With PET-OMAD-S (machine-learned potential), we obtain for the cadmium zinc telluride CdZnTe2 in #156 a unit cell volume of 497.3 Å³, a number of formula units Z of 4 and a volume per atom of 31.08 Å³.
With r²SCAN, we obtain for MgTaRu2 in Fm-3m a unit cell volume (Z = 4) of 241.1 Å³ and a volume per atom of 15.07 Å³.
With PBE, we obtain for NaAlI4 in F222 a unit cell volume of 6527 Å³ and a number of atoms in the cell of 72.
With SCAN, we obtain for the La-Y compound LaY in #187 a cell volume (2 atoms) of 70.48 Å³.
Calculations on the lithium manganese zinc oxide LiMn3Zn2O8 in #15 with PBE+U yield a volume of the conventional unit cell (Z = 4) of 586.9 Å³.
With r²SCAN, we obtain for the Ba-Ca-Zn-In compound BaCaZnIn in #216 a conventional cell volume of 509.2 Å³ and a number of formula units Z of 4.
Calculations on TlGeI3 in #161 with r²SCAN yield a unit cell volume (hexagonal axes, Z = 6) of 1288 Å³.
Calculations on the hafnium zirconium niobium nitride HfZrNb2N4 in #10 with PBEsol yield a volume of the unit cell of 88.07 Å³ and a number of formula units Z of 1.
With r²SCAN, we obtain for Heusler Ir2MnAl in Fm-3m a conventional cell volume of 219.5 Å³, a number of atoms in the cell of 16 and a volume per atom of 13.72 Å³.
With SOGGA, we obtain for PdCu2Sn2 in P-6m2 a unit-cell volume of 87.31 Å³, a number of atoms in the cell of 5 and a volume per atom of 17.46 Å³.
Calculations on the Ag-Sn compound AgSn in #221 with PBEsol yield a conventional cell volume (Z = 1) of 42.18 Å³.
With PBE, we obtain for mixed-valence perovskite CsAuI3 a unit cell volume of 897.2 Å³ and a number of atoms in the cell of 20.
With PBE+U, we obtain for β-Mn2V2O7 in C2/m a cell volume V of 294.9 Å³ and a number of formula units Z of 2.
Calculations on Ac2O2(C4O4) in #12 with r2SCAN+rVV10 yield a cell volume (Z = 2) of 342.5 Å³.
With r²SCAN, we obtain for the titanium tungsten carbide TiW2C3 in #164 a volume of the unit cell of 61.56 Å³, a number of atoms in the cell of 6 and a volume per atom of 10.26 Å³.
Calculations on hexagonal Bi2Ge2Te5 in P-3m1 with r2SCAN+rVV10 yield a volume of the unit cell (9 atoms) of 279.4 Å³.
Calculations on Ti2CoAl3 in P63/mmc with r²SCAN yield a volume of the conventional unit cell (Z = 2) of 176.9 Å³.
Calculations on the zinc indium sulfide Zn2In2S5 in #160 with r2SCAN+D3 yield a unit-cell volume (hexagonal axes) of 587.0 Å³, a number of atoms in the cell of 27 and a volume per atom of 21.74 Å³.
Calculations on the lutetium tin selenide Lu2SnSe in #166 with LDA yield a volume of the conventional unit cell (hexagonal axes) of 281.9 Å³ and a number of formula units Z of 3.
With CHGNet 0.3.0+D3(BJ) (machine-learned potential), we obtain for cubic CaSiO3 perovskite in Pm-3m a unit cell volume of 45.68 Å³ and a number of atoms in the cell of 5.
With r2SCAN+rVV10, we obtain for Si2GeSSe5 in #156 a unit cell volume of 194.2 Å³ and a number of atoms in the cell of 9.
Calculations on Y4Zr4O5N4I6 in Immm with r2SCAN+rVV10 yield a conventional cell volume (46 atoms) of 1036 Å³.
With PBEsol, we obtain for ordered Hf0.25Zr0.75O2 in #47 a cell volume (12 atoms) of 129.4 Å³ and a volume per atom of 10.79 Å³.
With PBEsol, we obtain for rhombohedral NdOF a unit cell volume (hexagonal axes) of 258.3 Å³ and a number of atoms in the cell of 18.